Calculated properties

## Sr2(SeO4)F2 in C2/c
r2SCAN results
shortest Se–O bond length: 1.64 Å
shortest Sr–F bond length: 2.46 Å

## rhombohedral BaRh9Y2 in R-3m, No. 166
r2SCAN results
nearest-neighbour spacing d(Rh–Rh): 2.64 Å
shortest Y–Rh bond length: 3.02 Å
shortest Ba–Rh bond length: 3.07 Å

## monoclinic Br6Cs2Cu2Ge in C2/m, No. 12
r²SCAN+rVV10 results
shortest Cu–Br bond length: 2.35 Å
shortest Ge–Br bond length: 2.77 Å
shortest Cs–Br bond length: 3.71 Å

## monoclinic Ag3Pt in C2/m, No. 12
r2SCAN results
shortest Pt–Ag bond length: 2.84 Å
nearest-neighbour spacing d(Ag–Ag): 2.85 Å

## cubic Br6CaCs2Pu in Fm-3m, No. 225
r²SCAN+rVV10 results
shortest Ca–Br bond length: 2.82 Å
shortest Pu–Br bond length: 2.94 Å
shortest Cs–Br bond length: 4.08 Å

## rock-salt OZn
r2SCAN results
shortest Zn–O bond length: 2.13 Å

## rhombohedral CdF3Tl in R3c, No. 161
r2SCAN results
shortest Cd–F bond length: 2.22 Å
shortest Tl–F bond length: 2.79 Å

## monoclinic F4InV in C2/c, No. 15
r²SCAN+U results
shortest V–F bond length: 1.90 Å
shortest In–F bond length: 2.47 Å

## monoclinic Cu3S2Se2Si in C2, No. 5
r2SCAN results
shortest Si–S bond length: 2.16 Å
shortest Cu–S bond length: 2.26 Å
shortest Si–Se bond length: 2.30 Å

## LiLa2RuO6 in P21/c
r2SCAN results
shortest Ru–O bond length: 1.95 Å
shortest Li–O bond length: 2.08 Å
shortest La–O bond length: 2.41 Å

## tetragonal AgHfPd2 in P4/mmm, No. 123
r2SCAN results
shortest Hf–Pd bond length: 2.81 Å
shortest Pd–Ag bond length: 2.82 Å

## hexagonal Au3TiZn5 in P6_3/mcm, No. 193
r2SCAN results
shortest Au–Zn bond length: 2.56 Å
nearest-neighbour spacing d(Ti–Ti): 2.72 Å
nearest-neighbour spacing d(Zn–Zn): 2.72 Å